Sc6S2Se2Te5 in C2/m was studied in HSE06+D3, where its unit cell volume (30 atoms) equals 824.1 Å³. rutile SnO2 in P42/mnm was studied in PBE, where its unit cell volume (6 atoms) equals 74.92 Å³ and its volume per atom equals 12.49 Å³. MgZnO2 in P4/mmm was studied in r2SCAN, where its unit cell volume equals 38.08 Å³, its number of atoms in the cell equals 4 and its volume per atom equals 9.520 Å³. Within r2SCAN, Si4CSn3 in Cm is found to have a unit cell volume of 334.1 Å³, a number of formula units Z of 2 and a volume per atom of 20.88 Å³. CaMgSi in Pnma was studied in PET-OMat-S (machine-learned potential), where its unit cell volume equals 274.5 Å³ and its number of atoms in the cell equals 12. Fe3Co2Mn in P4/mmm was studied in PBE, where its unit cell volume equals 68.41 Å³ and its number of formula units Z equals 1. Nb₂MoB in Cmcm was studied in r2SCAN, where its unit cell volume equals 226.4 Å³ and its number of formula units Z equals 4. Within r²SCAN+U, Cs₂MnPdF₆ in Fm-3m is found to have a unit cell volume of 655.6 Å³ and a number of formula units Z of 4. Within PBE, La₂ScFeO₆ in P-6m2 (remark: not the ground state) is found to have a unit cell volume of 148.3 Å³ and a number of formula units Z of 1. Within PBEsol, Ti₂TaVGe₂ in P-4m2 is found to have a unit cell volume (6 atoms) of 93.78 Å³. chalcopyrite-type LiPN₂ was studied in AM05, where its unit cell volume (16 atoms) equals 149.5 Å³. Within LDA, PbSnS₂ in Pmm2 is found to have a unit cell volume (4 atoms) of 96.70 Å³. Within PBE+D3(BJ), ordered Al₂S₁.₅Se₁.₅ in P2/m is found to have a unit cell volume (10 atoms) of 197.4 Å³ and a volume per atom of 19.74 Å³. Ag₆AuZn in Amm2 was studied in r2SCAN, where its unit cell volume equals 270.7 Å³ and its number of atoms in the cell equals 16. RbBiF₆ in R-3 was studied in r2SCAN, where its unit cell volume (hexagonal axes, 24 atoms) equals 401.3 Å³. Rh3F4 in P1 was studied in r2SCAN, where its unit cell volume equals 931.7 Å³ and its number of atoms in the cell equals 77. 27R-SiC was studied in PBE, where its unit cell volume (hexagonal axes, Z = 27) equals 566.8 Å³. Within PET-OMat-S (machine-learned potential), CsAgHfF₆ in P312 is found to have a unit cell volume (Z = 1) of 204.9 Å³. Ti₆VSiC₄ in P-6m2 was studied in PET-OMat-S (machine-learned potential), where its unit cell volume equals 146.8 Å³ and its number of formula units Z equals 1. Within SevenNet-l3i5 (machine-learned potential), NbPd₂ in Immm is found to have a unit cell volume (Z = 2) of 96.33 Å³. Ba2LaTi3O8 in P4/mmm was studied in MACE-MPA-0 (machine-learned potential), where its unit cell volume (14 atoms) equals 191.4 Å³. Within PBEsol, Sr₄N₂HCl in R-3m is found to have a unit cell volume (hexagonal axes) of 498.0 Å³ and a number of atoms in the cell of 24. Within r2SCAN, HfTiRh₂ in Fm-3m is found to have a unit cell volume of 256.5 Å³ and a number of formula units Z of 4. Within SevenNet-l3i5 (machine-learned potential), MgAg₂TiS₄ in I-42m is found to have a unit cell volume of 372.7 Å³, a number of formula units Z of 2 and a volume per atom of 23.30 Å³. La₂RuN₃ in Immm was studied in r2SCAN, where its unit cell volume (12 atoms) equals 186.4 Å³. Within PBE, BaSrTi₂O₆ in P4/mmm is found to have a unit cell volume (10 atoms) of 126.2 Å³. Zr₂AlN MAX phase was studied in r2SCAN, where its unit cell volume equals 131.2 Å³ and its number of atoms in the cell equals 8. CsCd₄S₄Br in P3m1 was studied in HSE06, where its unit cell volume (Z = 1) equals 285.4 Å³ and its volume per atom equals 28.54 Å³. ScPt2Zn3 in P6/mmm was studied in vdW-DF-C09, where its unit cell volume equals 95.40 Å³ and its number of atoms in the cell equals 6. TiNbO₄ in I-4m2 was studied in r2SCAN, where its unit cell volume (12 atoms) equals 148.8 Å³. Ba₈SrIn₂ in Imm2 was studied in r2SCAN, where its unit cell volume equals 1162 Å³ and its number of formula units Z equals 2. In₈AsP₂Sb₅ in Cm was studied in N12, where its unit cell volume (32 atoms) equals 1002 Å³.